Simulation summary

DFT-r2SCAN predicts that Ga₂Rh₄CrSc (space group P4/mmm, No. 123) has a calculated energy gap of 0.00 eV.